Computed values

Y2RhPt3Ge4 in P-4m2; r2SCAN meta-GGA; elastic constant (C11) 189 GPa; elastic constant (C12) 114 GPa; elastic constant (C13) 140 GPa; elastic constant (C33) 192 GPa; elastic constant (C44) 51.3 GPa; elastic constant (C66) 61.3 GPa
tetragonal Pd3CuIn2 in P4/mmm; PET-MAD-S 1.6 (machine-learned potential); volume 16.1 Å³/atom
Ba5La3S8 in R-3m; r2SCAN meta-GGA; theoretical band gap 0.00 eV
TaPt2/ZnO(10-10) interface; r²SCAN with HSE06 band edges (remark: this method failed its lab check); electron barrier -0.15 eV; hole barrier 2.65 eV
tetragonal SmIr2Si2 in I4/mmm; r2SCAN meta-GGA; permittivity at 633 nm (ε1) 3.9; permittivity at 633 nm (ε2) 15
trigonal InGa5As6 in P31m; r2SCAN meta-GGA (remark: without LO-TO splitting); highest zone-center phonon frequency 270 cm-1
orthorhombic Cu5In in Cmmm, Zn atom occupying a Cu lattice site (Zn(Cu)) (site 1 of 3), sublattice concentration 1/30; DFT (PBEsol); substitution energy 0.02 eV
orthorhombic OsOF3 in Cmcm; r²SCAN+rVV10; formation energy -1.76 eV/atom
monoclinic KLiYF5 in P21/c, H in an interstitial position (H(i)), optimal growth conditions for forming the defect; r²SCAN with HSE06 band edges; formation energy with Fermi level at valence band top (charge +1) -3.50 eV; formation energy with Fermi level at valence band top (charge 0) 3.37 eV; formation energy with Fermi level at valence band top (charge -1) 8.85 eV
cubic HeAs2O3 in Fd-3m; HSE06 hybrid DFT; theoretical least direct gap 5.47 eV; theoretical band gap with spin-orbit coupling 5.27 eV
SrCaF4 in R-3m; r2SCAN meta-GGA; highest phonon frequency 443 cm-1; highest longitudinal phonon frequency at gamma 443 cm-1; mean phonon frequency 235 cm-1; Debye temperature of the mean phonon frequency 451 K; widest phonon gap 0 cm-1; zero point energy 43.7 meV/atom; vs observed: Ca0.5Sr0.5F2 (alloy, Fm-3m): Debye temperature 346 K (diffraction, X-ray Debye-Waller factor)
Sr3AcSb2N in Immm; r²SCAN+rVV10; electrons per atom (filled shells, Sb 5p) 4.5; band centre from the valence band top (filled shells, Sb 5p) -1.67 eV; electrons per atom (filled shells, N 2p) 4.3; band centre from the valence band top (filled shells, N 2p) -1.76 eV